Computed values

| formula | system | theory | result |
|---|---|---|---|
| C15 ScIr2(100) | Sc-terminated, with 2 Ir beneath | r2SCAN | WF 3.77 eV |
| orthorhombic magnesium silicon nitride | - | r2SCAN | Fröhlich effective mass for holes 1.8 m_0; Fröhlich-model mass m* of conduction electrons 0.37 m_0 |